With r2SCAN, we obtain for Ga$_4$Ni$_6$La (P$\bar{6}$m2) an electrons per atom (filled shells, La 5d) of 2.4, a band centre from the Fermi level (filled shells, La 5d) of -2.80 eV, an electrons per atom (filled shells, La 4f) of 0.2, a band centre from the Fermi level (filled shells, La 4f) of -1.80 eV, an electrons per atom (filled shells, Ni 3d) of 8.9 and a band centre from the Fermi level (filled shells, Ni 3d) of -1.87 eV.
With r2SCAN+rVV10, we obtain for Sr$_2$RbCs$_2$Br$_7$ (I4/mmm) an energy above hull of 64 meV/atom, a cohesive energy of 3.57 eV/atom and a density of 3.54 g/cm³.
With r2SCAN, we obtain for the Cu$_2$YbLiP$_2$ (01$\bar{1}$1) surface (P$\bar{3}$m1) (outermost layer Li, subsurface Cu and, on the other side, outermost layer Cu, subsurface P) a mean surface energy of 0.93 J/m² and a mean tensile surface stress averaged over directions of 1.1 N/m.
Calculations on a magnesium-on-calcium antisite in CaMgSi$_2$O$_6$ (calcium magnesium metasilicate) (C2/c) (in the growth environment that most promotes this defect) with r2SCAN with HSE06 band edges yield a formation energy with Fermi level at valence band top (charge 0) of -0.04 eV.
Calculations on TiHf$_2$SSe$_5$ (P3m1) with r2SCAN+D3(BJ) yield a volume of 24 Å³/atom.
Calculations on a F$\bar{4}$3m VFeSb (110)/F$\bar{4}$3m LiAlGe (110) stack with r2SCAN+rVV10 yield a work of separation of 2.74 J/m², a shortest distance across of 2.38 Å and an interface dipole of 0.43 eV.
Calculations on Fm-3m TiN(100) on R-3m Bi2Te2S(0001) with r2SCAN+rVV10 yield a shortest distance across of 3.11 Å and an interface dipole of -1.17 eV.
With r2SCAN, we obtain for AlAuS$_2$ (Cc) a formation energy of -0.8 eV/atom.
Calculations on NbLa$_3$O$_7$ (C222$_1$) with r2SCAN yield a distance to the next valence band of 0.00 eV.
With r2SCAN, we obtain for Ga$_2$AuRhSr (P4/nmm) a states at the Fermi level per eV per atom of its element (Sr 4d) of 0.35, a states at the Fermi level per eV per atom of its element (Rh 4d) of 0.29, a states at the Fermi level per eV per atom of its element (Au 5d) of 0.13, a states at the Fermi level per eV per atom of its element (Ga 4s) of 0.059 and a states at the Fermi level per eV per atom of its element (Ga 4p) of 0.52.
With r2SCAN+U, we obtain for Cr$_2$Sr$_2$RbF$_{11}$ (I4/mmm) a field gradient Vzz (Rb) of -4.47 ×10²¹ V/m², a field gradient's asymmetry (Rb) of 0.00, a quadrupole coupling size (Rb) of 14.4 MHz, a highest NQR line (Rb) of 7.21 MHz, a field gradient Vzz (Sr) of -1.06 ×10²¹ V/m² and a field gradient's asymmetry (Sr) of 0.00.
With B1WC, we obtain for CdCaAsH (P6$_3$mc) (uniaxial strain ε = +0.5% along [11$\bar{2}$0]) a calculated smallest direct gap of 2.035 eV, an energy relative to the unstrained cell of 0.119 meV/atom and a uniaxial stress, positive in tension of 0.442 GPa.
With r2SCAN, we obtain for RbCsTeF$_6$ (P3) (-0.5% isotropic strain within the (0001) plane) a volume of 19 Å³/atom.
Calculations on a chlorine substitutional on selenium in RuBiSe (P2$_1$/c) (in the growth environment that most promotes this defect) with r2SCAN with HSE06 band edges (remark: further charges may be stable) yield a formation energy with Fermi level in mid gap of 1.36 eV.
With r2SCAN, we obtain for the (10-11) surface of Tl2SiF6 (R-3m) a surface ionization energy of 7.4 eV.
Calculations on Mn$_4$SiO$_7$TeBr$_2$ (P2$_1$/m) with r2SCAN+U+rVV10 yield an electrons per atom (filled shells, Mn 3d) of 5.2, a band centre from the valence band top (filled shells, Mn 3d) of -2.50 eV, an electrons per atom (filled shells, Si 3p) of 0.9, a band centre from the valence band top (filled shells, Si 3p) of -5.31 eV, an electrons per atom (filled shells, O 2p) of 5.2 and a band centre from the valence band top (filled shells, O 2p) of -3.94 eV.
With r2SCAN with HSE06 band edges, we obtain for MgTa on amorphous HfSiO4 (remark: a learned potential made the glass; doubtful) a hole barrier of 5.031 eV.
Calculations on In$_2$ScCsBr$_6$ (P2$_1$/c) with r2SCAN+rVV10 yield a mean Bader charge (Cs) of 0.86 e, a mean Bader charge (Sc) of 1.92 e, a mean Bader charge (In) of 0.72 e and a mean Bader charge (Br) of -0.70 e.
Calculations on RuV$_2$Ge (P2$_1$/m) with r2SCAN yield a states at the Fermi level of 0.67 per eV per atom.
With r2SCAN, we obtain for MgLaAgP2 (Cm) a volume of 22 Å³/atom.
Calculations on PdCo$_3$N (Pm$\bar{3}$m) with r2SCAN yield a density of 9.06 g/cm³.
With r2SCAN+rVV10, we obtain for RbOsO4 (Pbcn) a largest atomic moment of 0.30 μB, a magnetisation of 0.00 T and a lead of parallel spins over the best other order of -3.4 meV per magnetic atom.
Calculations on GeO$_2$–TiO$_2$ glass (51 mol% GeO$_2$, 49 mol% TiO$_2$) with r2SCAN+rVV10 (remark: a learned potential made the glass) yield a harmonic heat capacity (100 K) of 0.228 J/(g K), a harmonic heat capacity (150 K) of 0.348 J/(g K), a harmonic heat capacity (200 K) of 0.442 J/(g K), a harmonic heat capacity (250 K) of 0.516 J/(g K), a harmonic heat capacity (300 K) of 0.574 J/(g K) and a harmonic heat capacity (400 K) of 0.651 J/(g K).
With r2SCAN, we obtain for AuMg$_2$Sc (Cmcm) a states at Fermi level with spin-orbit coupling of 0.62 per eV per atom.
With PBEsol, we obtain for a neutral N vacancy (next to 1 Y and 5 Zr) in YZr3N4 (Cmmm) (32-atom cell) a density of states within about 0.4 eV of the Fermi level of 0.284 states/eV per atom.
Calculations on Rb2ZrClI4Br (I4mm) with HSE06 yield a density of 3.901 g/cm³, a mean distance to the nearest neighbour of 2.996 Å, a lattice constant a of 8.356 Å, a lattice constant c of 10.79 Å, a mean distance from Br to its nearest neighbour of 2.595 Å and a mean distance from I to its nearest neighbour of 2.883 Å.
Calculations on ordered MnHf$_{0.5}$Ti$_{0.5}$O$_3$ (R3) with r2SCAN+U yield an electron mass (in the ab plane) of 5.0 m_e and an electron mass (along c) of 4.1 m_e.
Calculations on Cu$_3$CsSSe (P3m1) with HSE06 yield a calculated smallest direct gap of 3.054 eV, a hole mass (harmonic mean over directions) of 0.781 m_e, a shear modulus (Hill average) of 6.77 GPa, a Young's modulus (Hill average) of 17.39 GPa, an elastic constant C11 of 24.81 GPa and an elastic constant C12 of 8.33 GPa.
With r2SCAN, we obtain for La2PtSn3 (Cm) a states at the Fermi level of 0.36 per eV per atom.
With r2SCAN+rVV10, we obtain for C11H19Cl2FeN2PS (P-1) a mean Bader basin volume (N) of 13.3 Å³, a mean Bader basin volume (H) of 6.4 Å³, a mean Bader basin volume (Fe) of 13.2 Å³, a mean Bader basin volume (C) of 9.8 Å³, a mean Bader basin volume (P) of 6.9 Å³ and a mean Bader basin volume (S) of 34.0 Å³.
With r2SCAN, we obtain for Ti2Ni9Ge (P4/mmm) a volume of 11 Å³/atom.
Calculations on LaBa$_2$SbO$_6$ (R$\bar{3}$) with PBEsol0 yield a calculated band gap of 6.5 eV.